When the tetragonal La₂O₂Te(103)/cubic InP(110) interface is calculated with r²SCAN+rVV10 with HSE06 band edges, the E_v(La₂O₂Te) - E_v(InP) is 0.320 eV and the E_c(La₂O₂Te) - E_c(InP) is 1.56 eV.

When the rock-salt NaI(110)/orthorhombic GdAlO₃(100) interface is calculated with r²SCAN+rVV10 with HSE06 band edges (remark: 4f levels left out), the E_v(NaI) - E_v(GdAlO₃) is 1.50 eV and the E_c(NaI) - E_c(GdAlO₃) is -0.87 eV.

When the ilmenite-type CaSnO₃(101̄4)/tetragonal InGaSb₂(100) [zincblende (110)] interface is calculated with r²SCAN+rVV10 with HSE06 band edges, the E_v(CaSnO₃) - E_v(InGaSb₂) is -3.68 eV and the E_c(CaSnO₃) - E_c(InGaSb₂) is 1.02 eV.

When the trigonal CaZn₂P₂(0001)/orthorhombic SrCaSn(100) interface is calculated with r²SCAN+rVV10 with HSE06 band edges, the E_v(CaZn₂P₂) - E_v(SrCaSn) is -0.24 eV and the E_c(CaZn₂P₂) - E_c(SrCaSn) is 0.63 eV.

When Pm-3m Ca3SnO(110) on P42/mmc PtS(101) is calculated with r²SCAN+rVV10 with HSE06 band edges, the E_v(Ca₃SnO) - E_v(PtS) is 1.08 eV and the E_c(Ca₃SnO) - E_c(PtS) is -0.25 eV.

When the hexagonal MoTe₂(0001)/cubic LiCl(100) interface is calculated with r²SCAN+rVV10 with HSE06 band edges, the E_v(MoTe₂) - E_v(LiCl) is 2.69 eV and the E_c(MoTe₂) - E_c(LiCl) is -4.00 eV.

We ran r²SCAN+rVV10 with HSE06 band edges on the orthorhombic Ba₃P₄(010)/orthorhombic SrBi₂Ta₂O₉(100) interface and found that its E_v(Ba₃P₄) - E_v(SrBi₂Ta₂O₉) is 3.12 eV and its E_c(Ba₃P₄) - E_c(SrBi₂Ta₂O₉) is 0.458 eV.

When P-3m1 Ge2Sb2Te5(0001) on P-3m1 SrZn2As2(0001) is calculated with r²SCAN+rVV10 with HSE06 band edges, the E_v(Ge₂Sb₂Te₅) - E_v(SrZn₂As₂) is -0.48 eV and the E_c(Ge₂Sb₂Te₅) - E_c(SrZn₂As₂) is -1.23 eV.

When the α-CdP₂(100)/cubic Si(110) interface is calculated with r²SCAN+rVV10 with HSE06 band edges, the E_v(CdP₂) - E_v(Si) is -0.591 eV and the E_c(CdP₂) - E_c(Si) is 0.410 eV.

We ran r²SCAN+rVV10 with HSE06 band edges on Pnma SrCO3(100) on Cmc21 Ge2ON2(110), fit 2 and found that its E_v(SrCO₃) - E_v(Ge₂ON₂) is -0.355 eV and its E_c(SrCO₃) - E_c(Ge₂ON₂) is 1.59 eV.

We ran r²SCAN+rVV10 with dielectric-dependent hybrid r²SCAN band edges on the cubic SrTiO₃(100)/cubic GaAs(100) interface, coincidence cell 2 (remark: this method missed its lab check) and found that its E_v(SrTiO₃) - E_v(GaAs) is -2.84 eV and its E_c(SrTiO₃) - E_c(GaAs) is -0.47 eV. Measurements on the interface of GaAs with SrTiO3 find a valence band offset of 2.5 eV (GaAs's edge is the higher, film, oxide grown by MBE, XPS) and a conduction band offset of 0.6 eV (GaAs's edge is the higher, film, (001) face, 298 K, type-II; from measured valence offset and band gaps; p-GaAs, XPS).

We ran r²SCAN+rVV10 with HSE06 band edges on the tetragonal XeIF₇(112)/cubic CdS(110) interface and found that its E_v(XeIF₇) - E_v(CdS) is -2.92 eV and its E_c(XeIF₇) - E_c(CdS) is -0.34 eV.

When P42/mmc PtS(101) on Ia-3 Sc2O3(100) is calculated with r²SCAN+rVV10 with HSE06 band edges, the E_v(PtS) - E_v(Sc₂O₃) is 2.36 eV and the E_c(PtS) - E_c(Sc₂O₃) is -1.76 eV.

We ran r²SCAN+rVV10 with HSE06 band edges on the β-TeO₃(0001)/hexagonal MoSe₂(0001) interface and found that its E_v(TeO₃) - E_v(MoSe₂) is -2.93 eV and its E_c(TeO₃) - E_c(MoSe₂) is -1.19 eV.

We ran r²SCAN+rVV10 with HSE06 band edges on the cubic GaAs(111)B/hexagonal CdS(101̄0) interface and found that its E_v(GaAs) - E_v(CdS) is 1.28 eV and its E_c(GaAs) - E_c(CdS) is 0.40 eV.

When the tetragonal AlInP₂(100) [zincblende (110)]/trigonal BaZnO₂(011̄2) interface is calculated with r²SCAN+rVV10 with HSE06 band edges, the E_v(AlInP₂) - E_v(BaZnO₂) is 1.21 eV and the E_c(AlInP₂) - E_c(BaZnO₂) is -0.586 eV.